First-principles data

DFT-LDA gives hexagonal diamond silicon (P63/mmc, No. 194) a conventional cell volume (4 atoms) of 78.67 Å³ and a volume per atom of 19.67 Å³. MACE-MPA-0 (machine-learned potential) predicts that MnTiBa2Sb4 (I-4m2, No. 119) has a conventional cell volume (16 atoms) of 496.8 Å³. r2SCANh gives fluorite-type rhodium dihydride a conventional cell volume (12 atoms) of 80.16 Å³. vdW-DF3-opt1 gives ZrSe (P4/nmm) a conventional cell volume (4 atoms) of 79.38 Å³. r2SCAN+rVV10 predicts that defect chalcopyrite CdAl2Te4 (I-4) has a conventional cell volume of 451.8 Å³, a number of formula units Z of 2 and a volume per atom of 32.27 Å³. r²SCAN gives In11Sr3 (Immm, No. 71) a conventional cell volume of 796.6 Å³, a number of formula units Z of 2 and a volume per atom of 28.45 Å³. PBE+D3(BJ) predicts that zinc silicon nitride (P-6m2, No. 187) has a conventional cell volume (Z = 1) of 46.07 Å³ and a volume per atom of 11.52 Å³. r2SCAN+rVV10 predicts that rocksalt magnesium selenide has a conventional cell volume (8 atoms) of 161.7 Å³ and a volume per atom of 20.22 Å³. GGA-PBEsol predicts that Au3LaAs2 (P-1, No. 2) has a conventional cell volume (Z = 2) of 249.9 Å³ and a volume per atom of 20.82 Å³. PET-OMat-S (machine-learned potential) predicts that SiTi3N2 (Amm2, No. 38) has a conventional cell volume of 164.3 Å³ and a number of formula units Z of 2. GGA-PBEsol gives CaEu2La3Zn3In3 (Imm2) a conventional cell volume (Z = 2) of 652.4 Å³ and a volume per atom of 27.18 Å³. PW91 predicts that rock-salt LaS (Fm-3m) has a conventional cell volume (8 atoms) of 203.5 Å³. PET-MAD-S 1.6+D3(BJ) (machine-learned potential) predicts that AlIn4AsSb4 (R3m, No. 160) has a conventional cell volume (hexagonal axes) of 958.9 Å³ and a number of formula units Z of 3. r²SCAN gives Ti5CoSb2 (I4/mcm) a conventional cell volume (32 atoms) of 553.9 Å³. r²SCAN gives Al3Pd2NiY3 (P-62m, No. 189) a conventional cell volume (9 atoms) of 173.0 Å³. SevenNet-0+D3(BJ) (machine-learned potential) gives CdKFBr2 (P21/m, No. 11) a conventional cell volume of 280.5 Å³ and a number of formula units Z of 2. r²SCAN predicts that scandium tellurate (P321, No. 150) has a conventional cell volume of 319.7 Å³, a number of atoms in the cell of 27 and a volume per atom of 11.84 Å³. vdW-DF2 predicts that PtSr2P (Amm2, No. 38) has a conventional cell volume (Z = 2) of 227.0 Å³. DFT-LDA predicts that GaCdPt2 (P4/mmm, No. 123) has a conventional cell volume of 60.62 Å³, a number of atoms in the cell of 4 and a volume per atom of 15.16 Å³. r²SCAN predicts that Bi2Zr6Mg (P-62m, No. 189) has a conventional cell volume (9 atoms) of 211.9 Å³. PET-OMat-S (machine-learned potential) predicts that SnGeSi14C4 (Pm, No. 6) has a conventional cell volume (20 atoms) of 339.9 Å³. r²SCAN predicts that TaAl2 (P6/mmm) has a conventional cell volume (Z = 1) of 48.12 Å³ and a volume per atom of 16.04 Å³. r²SCAN gives AlInB8P6Sb4 (Pm) a conventional cell volume (20 atoms) of 327.9 Å³. HSE gives Au2SrGeS2Se2 (P21212, No. 18) a conventional cell volume (Z = 2) of 428.1 Å³. GFN1-xTB (tight binding) gives SiGe (C2/c, No. 15) a conventional cell volume (16 atoms) of 369.6 Å³ and a volume per atom of 23.10 Å³. DFT-LDA predicts that CaRhN (P4/mmm) has a conventional cell volume (3 atoms) of 45.61 Å³. PET-OMat-S (machine-learned potential) predicts that VZr4C4 (I4/m, No. 87) has a conventional cell volume (Z = 2) of 244.6 Å³. optB88-vdW gives Pb3PtBa (I4mm, No. 107) a conventional cell volume of 322.9 Å³ and a number of formula units Z of 2. HSE06+D3 gives In2Au2Se3S (Pm, No. 6) a conventional cell volume of 218.9 Å³ and a number of formula units Z of 1. r²SCAN predicts that BaKP (F-43m, No. 216) has a conventional cell volume of 445.3 Å³, a number of atoms in the cell of 12 and a volume per atom of 37.11 Å³. r2SCAN+U gives NiNaF4 (P21/c, No. 14) a conventional cell volume (Z = 2) of 142.9 Å³. r²SCAN gives RuMo2TiN2 (Imm2, No. 44) a conventional cell volume (Z = 2) of 140.8 Å³.